DFT results

SnGe2SeTe2 (Cm) was studied in GGA-PBEsol, where its cell volume equals 315.5 Å³ and its number of formula units Z equals 2. Within GGA-PBEsol, tetragonal HfTiMoNi (P4mm, #99) is found to have a cell volume (Z = 1) of 61.80 Å³. Within GGA-PBEsol, monoclinic BaLiNiF6 (C2, #5) is found to have a cell volume (18 atoms) of 254.7 Å³. Within LDA, SnGe2Se3 (Cm) is found to have a cell volume (Z = 2) of 276.8 Å³. monoclinic InGa3As3P (Cm, #8) was studied in GGA-PBEsol, where its cell volume (16 atoms) equals 373.7 Å³ and its volume per atom equals 23.36 Å³. Within r²SCAN, orthorhombic RuCo2IrRh2Al6 (Fmm2, #42) is found to have a cell volume (Z = 8) of 1212 Å³. cubic ScAu2In (Fm-3m, #225) was studied in r²SCAN, where its cell volume (16 atoms) equals 306.8 Å³ and its volume per atom equals 19.18 Å³. tetragonal HfTiMoPt (I4/mmm, #139) was studied in HISS, where its cell volume equals 268.2 Å³, its number of atoms in the cell equals 16 and its volume per atom equals 16.76 Å³. Within GGA-PBEsol, monoclinic YSc3Al2N6 (P2/m, #10) is found to have a cell volume of 130.7 Å³ and a number of formula units Z of 1. Within r2SCAN+D3(BJ), rhombohedral Sb8S9 (R-3m, #166) is found to have a cell volume (hexagonal axes) of 1283 Å³ and a number of atoms in the cell of 51. Within r2SCAN0, orthorhombic BaTe2O6 (Cmcm, #63) is found to have a cell volume of 518.8 Å³ and a number of formula units Z of 4. rhombohedral TlPaS3 (R-3, #148) was studied in r2SCAN+rVV10, where its cell volume (hexagonal axes) equals 886.8 Å³ and its number of atoms in the cell equals 30. Within PET-OMat-S (machine-learned potential), orthorhombic InAlPAs (Pmm2, #25) is found to have a cell volume of 199.1 Å³ and a number of atoms in the cell of 8. Within MACE-MPA-0 (machine-learned potential), rhombohedral V2WHf2C5 (R-3m, #166) is found to have a cell volume (hexagonal axes) of 317.8 Å³, a number of formula units Z of 3 and a volume per atom of 10.59 Å³. tetragonal CdInAlSe4 (I-4, #82) was studied in r2SCAN+rVV10, where its cell volume equals 382.8 Å³ and its number of atoms in the cell equals 14. cubic MoCu2Al (F-43m, #216) was studied in RPBE, where its cell volume equals 227.4 Å³ and its number of formula units Z equals 4. Within GGA-PBEsol, trigonal Cd2STe (P3m1, #156) is found to have a cell volume (4 atoms) of 117.2 Å³. Within r²SCAN, orthorhombic AgTi15N8 (Imm2, #44) is found to have a cell volume of 598.1 Å³, a number of formula units Z of 2 and a volume per atom of 12.46 Å³. tetragonal GeSn3O8 (P-4m2, #115) was studied in PET-OMat-S (machine-learned potential), where its cell volume equals 160.8 Å³ and its number of formula units Z equals 1. Within r2SCAN+U, monoclinic Ba4Fe3O10 (C2/m, #12) is found to have a cell volume of 493.7 Å³ and a number of formula units Z of 2. monoclinic Fe2PtNi (P2/m, #10) was studied in MACE-MPA-0 (machine-learned potential), where its cell volume (Z = 1) equals 51.53 Å³. Within r²SCAN, tetragonal Ta2VAlN2 (P4/nmm, #129) is found to have a cell volume (Z = 2) of 141.6 Å³ and a volume per atom of 11.80 Å³. rhombohedral YZrN2 (R-3m, #166) was studied in r²SCAN, where its cell volume (hexagonal axes, Z = 3) equals 157.8 Å³ and its volume per atom equals 13.15 Å³. Ni2GeSi (P21/m) was studied in optB88-vdW, where its cell volume equals 105.6 Å³ and its number of atoms in the cell equals 8. hexagonal Ba3SbBO3 (P6_3/mmc, #194) was studied in r²SCAN, where its cell volume (16 atoms) equals 397.0 Å³. tetragonal V2FeIr (P4_2/mmc, #131) was studied in r²SCAN, where its cell volume equals 105.8 Å³ and its number of formula units Z equals 2. trigonal Cu6PtTe6 (P-31m, #162) was studied in r2SCAN+rVV10, where its cell volume equals 280.3 Å³ and its number of atoms in the cell equals 13. monoclinic Pb4SSe2Te (Pm, #6) was studied in rev-vdW-DF2, where its cell volume equals 241.3 Å³ and its number of atoms in the cell equals 8. rhombohedral LuMo6Se8 (R-3, #148) was studied in r²SCAN, where its cell volume (hexagonal axes) equals 916.2 Å³ and its number of formula units Z equals 3. Within MACE-MPA-0+D3(BJ) (machine-learned potential), Cd3HgS4 (P3m1) is found to have a cell volume (8 atoms) of 204.2 Å³. Within rev-vdW-DF2, monoclinic ZrSnTe4 (P2/m, #10) is found to have a cell volume of 198.4 Å³, a number of formula units Z of 1 and a volume per atom of 33.06 Å³. Within r²SCAN, triclinic PtPd3Te2Se6 (P1, #1) is found to have a cell volume of 261.0 Å³, a number of atoms in the cell of 12 and a volume per atom of 21.75 Å³.